Simulation summary

Formula  Symmetry  System  Theory  Remark  Result
C3H7BaN3O3S3  P21/c, monoclinic  -  r2SCAN+rVV10  -  hole effective mass at 4° from the c* axis 2.1 mₑ; effective mass of holes at 4° to the a-axis 5.1 mₑ; m*h,b 7.2 mₑ
Zr5Zn4  P63/mcm, hexagonal  -  DFT-r2SCAN  -  maximum local magnetic moment 0.35 Bohr magnetons; magnetization 0.00 T; modulus of the electron spin polarization P(EF) 0.00 %; energy advantage of parallel spin alignment over the best alternative arrangement -4 meV per magnetic atom
Pt9ZnIn2  P4/mmm, tetragonal  -  DFT-r2SCAN  -  ε2^inter(3 eV) 14; ε2^inter(5 eV) 6.8
CaAgZn  C2/m, monoclinic  -  DFT-r2SCAN  -  stiffness coefficient c44 18.4 GPa; stiffness coefficient c55 17.2 GPa; stiffness coefficient c66 21.8 GPa; stiffness coefficient c15 -0.5 GPa; stiffness coefficient c25 7.1 GPa; stiffness coefficient c35 3.5 GPa
P63mc AlN(10-10)/P4/mmm K2PtCl4(111) stack  -  -  r2SCAN+rVV10  -  work of separation per unit area 0.50 J m⁻²; shortest distance across the interface 2.28 angstrom; interface dipole 0.03 eV
SrCaPdO3  C2/m  -  DFT-r2SCAN  -  Pd 4d electron count per atom (filled states) 8.5; occupied Pd 4d band center relative to the valence band maximum -2.69 eV; O 2p electron count per atom (filled states) 5.2; occupied O 2p band center relative to the valence band maximum -2.90 eV
Tb2PtAl6Si4  R-3m  (10-17) surface  DFT-r2SCAN  -  electron work function 3.82 eV
B20-type manganese monogermanide  -  -  DFT-r2SCAN  without LO-TO splitting  highest Γ-point phonon frequency 272 cm⁻¹
double perovskite Sr2CaUO6(011) surface  -  -  DFT-r2SCAN  -  surface energy 1.09 J m⁻²
LaAl2Ge2  I4/mmm, tetragonal  -  DFT-r2SCAN  -  ΔEf -0.45 eV per atom
Li2SrGeTe4  I-42m, tetragonal  -  strained cells' stresses (r2SCAN+rVV10)  -  longitudinal elastic constant supplied to AMSET 50 GPa
MgSe2O5  Pbcn  Pm on Mg's site, in the growth that favours it most  r2SCAN with HSE06 band edges  further charges may be stable  defect formation energy ΔHD,q (q = +1, EF = EV) -0.48 eV; defect formation energy ΔHD,q (q = 0, EF = EV) 2.53 eV; defect formation energy ΔHD,q (q = -1, EF = EV) 5.45 eV